First-principles data

r2SCAN+rVV10 predicts that Nb₆Sn₃C₄ in P-31m, no. 162 has a magnetic moment per atom of 0.0 μ_B/atom. DFT-r2SCAN gives Ag2HgSiSe4 in Pmn21 a lowest zone-centre optic mode frequency (negative when imaginary) of 12.76 cm-1. optB86b-vdW predicts that Sr₂Co₂GaGe in P4mm, no. 99 (on the lattice of Sr2Ir2GaGe) has a density of states within about 0.2 eV of the Fermi energy of 0.790 states/eV per atom, a DOS spin polarization near E_F of 26.78 % and a highest spin moment of any atom of 0.374 μ_B. DFT-r2SCAN predicts that Rb₂Zr(IO₃)₆ in R-3, no. 148 has an ab-plane hole mass of 5.0 mₑ and a m_h* along c of 2.2 mₑ. r2SCAN+U predicts that MgFeP2O7 in P-1 has an average partial charge on magnesium by Bader partitioning of 1.79 e, an average partial charge on iron by Bader partitioning of 1.54 e, an average partial charge on phosphorus by Bader partitioning of 3.90 e and an average partial charge on oxygen by Bader partitioning of -1.59 e. r2SCAN+rVV10 predicts that BaAsF in Cmcm (at 300 K) has a cubic-to-harmonic force ratio in percent at classical thermal displacements of 26, a 4ph percentage of the scattering rate of heat-carrying modes of 12 and a coherences' conductivity κ_C as a percentage of total lattice thermal conductivity of 3. r2SCAN+rVV10 gives hcp Os(10-10) on a trigonal La₂O₃(01-11) substrate a shortest distance across the interface of 1.99 Å and an interface dipole potential of 2.24 eV. r2SCAN with spin–orbit coupling gives CH₈BN in Pnma, no. 62 a magnitude of the valence-band spin splitting of 0.00 meV, a valence-band spin-splitting constant of 0.00 eV Å, a conduction-band spin splitting of 0.00 meV and a spin-splitting parameter α of the conduction band of 0.00 eV Å. r2SCAN+rVV10 with HSE06 band edges gives the Hᵢ defect in KCu₂NbSe₄ in Ama2, no. 40 (in the growth that favours it most) a defect formation energy with E_F halfway between the VBM and CBM of 1.92 eV. r2SCAN+U predicts that Ba₂CoWO₆ in Fm-3m, no. 225 has a n(Ba 5p) per atom summed over filled states of 5.9, a mean energy of the filled barium 5p states measured from the valence band edge of -10.75 eV, a n(Co 3d) per atom summed over filled states of 7.2, a mean energy of the filled cobalt 3d states measured from the valence band edge of -2.58 eV, a n(W 5d) per atom summed over filled states of 3.1 and a mean energy of the filled tungsten 5d states measured from the valence band edge of -4.41 eV. r2SCAN+rVV10 predicts that Ca₂Bi in I4/mmm, no. 139 has a sum of the 0 K compliance matrix elements S11 and S12 of 13.6 1/TPa, a compliance coefficient S13 (0 K) of -2.53 1/TPa and a compliance coefficient S33 (0 K) of 12.0 1/TPa. r2SCAN with HSE06 band edges gives interstitial O in 2H-CuAlO2 in P63/mmc (remark: further charges may be stable) a number of unpaired spins in charge state 0 of 2, a number of unpaired spins in charge state -1 of 1 and a number of unpaired spins in charge state -2 of 0.00. DFT-r2SCAN predicts that the (11-20) facet of BaTeO₃ (barium tellurite) in R3m, no. 160 has a surface energy γ of 0.1 J m⁻². r2SCAN+D3 gives FeTe₂O₅Br in P2₁/c, no. 14 a computed energy band gap of 1.7 eV. r2SCAN+rVV10 predicts that CsLi₂Bi in Pmmn, no. 59 has a bulk elastic modulus of 16 GPa. DFT-r2SCAN predicts that YRhTiO₅ in C2/c, no. 15 has a formation energy per atom of -2.6 eV atom⁻¹. DFT-r2SCAN gives Sr₂Ir₃CuSn₄ in P-4m2, no. 115 an interband part of Im ε(ω) at a photon energy of 3 eV of 7.3 and an interband part of Im ε(ω) at a photon energy of 5 eV of 6.7. r2SCAN+rVV10 predicts that BaLa2Te4 in Pnma has a zz component of the Ba electric-field-gradient tensor in its principal axis system of 3.98 ×10²¹ V/m², an EFG asymmetry parameter η at the Ba site of 0.70, a Ba quadrupolar coupling constant C_Q (absolute value) of 22.7 MHz and a position of the highest-frequency peak in the barium NQR spectrum of 12.2 MHz. PBEsol with spin–orbit coupling gives Pt₅InAs in P4/mmm, no. 123 a plasma frequency along the a axis of 2.6 eV and a ħω_p,c of 3.2 eV. isotropic Eliashberg theory in r2SCAN predicts that Sc₃Mg₂Pd₃ in P4mm, no. 99 (spin-orbit: if heavy) has a T_c (isotropic Migdal–Eliashberg) of 0.0 K. DFT-PBEsol predicts that Ba₄Cu₈Te₅Se₃ in Pm, no. 6 has a direction-averaged hole mass m_h (harmonic mean) of 0.289 mₑ and an excess enthalpy over a mechanical mixture of Pnma BaCu₂Te₂ and Pnma BaCu₂Se₂ of 6.504 meV/atom. DFT-PBEsol predicts that Na₂GeMoN₄ in I-4, no. 82 (-0.8% uniaxial strain along [001]) has a lowest zone-centre optic mode frequency (negative when imaginary) of 125.6 cm-1, an ε_∞ (isotropic average) of 5.659, a long-wavelength index of refraction (isotropic average) of 2.379 and a n_e − n_o of 0.014. DFT-r2SCAN predicts that Y₅PtAu₄ in P4/mmm, no. 123 has a computed SOC-corrected band gap of 0.00 eV. DFT-HSE06 predicts that BaCaAg₂Zn₂ in P-3m1, no. 164 has a lowest zone-centre optic mode frequency (negative when imaginary) of 57.25 cm-1.